SrCuTeF in P4/nmm, interstitial H by HSE06 (remark: further charges may be stable) → (1+/1-) level relative to the valence band maximum 0.76 eV, (1+/1-) level's depth below the conduction band minimum 1.79 eV
MgNi2Al in P4/mmm by MACE-MPA-0 (machine-learned potential) → formation energy -0.43 eV/atom
monoclinic ordered MoSi0.5Ge1.5 in C2, #5 by PBEsol → cell volume per atom 14.5 Å³ per atom
C49-TiSi2(021)/Si(110) interface with C substituted for Si, 1.19×10¹⁴ per cm² by HSE06 (remark: the contact is strongly strained; an idealized interface; the same calculation in r2SCAN failed its lab check) → energy on the substitutional site in the interior of Si relative to the main interface site 0.94 eV, energy for Si-site substitution in the third atomic layer of Si with respect to the main interfacial site 0.60 eV, energy for Si-site substitution in the second atomic layer of Si with respect to the main interfacial site 0.00 eV, total energy with the impurity replacing Si in the first atomic layer of Si minus that with it at the main interface site 0.19 eV, E_bulk − E_interface for a substitutional dopant on the Si site of C49-TiSi2, with E_interface taken at the main interface site 1.77 eV
orthorhombic C3MoY3 in Cmcm, #63 by r²SCAN → single-crystal elastic constant C11 229 GPa, single-crystal elastic constant C12 105 GPa, single-crystal elastic constant C13 64.8 GPa, single-crystal elastic constant C22 182 GPa, single-crystal elastic constant C23 51.5 GPa, single-crystal elastic constant C33 254 GPa
cubic AgBaCuSr in F-43m, #216 by PET-OMat-S (machine-learned potential) → arithmetic mean of the Voigt and Reuss shear moduli 10.58 GPa, aggregate Young's modulus Y (VRH) 27.97 GPa, elastic stiffness coefficient c11 40.17 GPa, elastic stiffness coefficient c12 19.24 GPa, elastic stiffness coefficient c44 10.66 GPa, Hill-averaged Poisson ratio 0.322
hexagonal Al2In3Ti3 in P-62m, #189 by r²SCAN → formation energy -0.27 eV/atom
orthorhombic Ba3GeIn2Si in Imm2, #44 by r²SCAN → 4s orbital population per Ge atom (occupied states) 1.5, occupied Ge 4s band centre relative to EF -7.93 eV, 4p orbital population per Ge atom (occupied states) 3.7, occupied Ge 4p band centre relative to EF -1.65 eV, 3p orbital population per Si atom (occupied states) 3.6, occupied Si 3p band centre relative to EF -1.68 eV
tetragonal BCNiY in P4/nmm, #129, holes in the valence band by r2SCAN + spin-orbit coupling (remark: The undoped crystal's own electrons and holes change the coefficient by 10 μV/K or more up to 10²¹ per cm³ at 300 K, up to 10²¹ at 600 K and up to 10²¹ at 900 K, and the second set's often at heavier doping and lower temperature too. Those values, of which some even have their sign reversed, hang on the overlap, and on giving electrons and holes the same relaxation time. r2SCAN can close a real gap. HSE06 gives these bands no gap) → thermoelectric power at 900 K and a carrier density of 1e+18 cm⁻³ -13 uV/K, thermoelectric power at 900 K and a carrier density of 1e+19 cm⁻³ -13 uV/K, thermoelectric power at 900 K and a carrier density of 1e+20 cm⁻³ -13 uV/K, thermoelectric power at 900 K and a carrier density of 1e+21 cm⁻³ -12 uV/K
tetragonal AgBe2GaSe4 in I-42m, #121 by PBEsol → ε(0) 10.1
trigonal Ag2SrTe2 (10-11) in P-3m1, #164, Ag-terminated, with Te beneath, from the bulk band edges by r2SCAN+rVV10 → E_vac − E_VBM 4.51 eV
perovskite KMgF3 in Pm-3m, interstitial F by r2SCAN with HSE06 band edges → (1+/0) level relative to the valence band maximum 0.96 eV, (1+/0) level's depth below the conduction band minimum 8.64 eV, (0/1-) level relative to the valence band maximum 3.27 eV, (0/1-) level's depth below the conduction band minimum 6.34 eV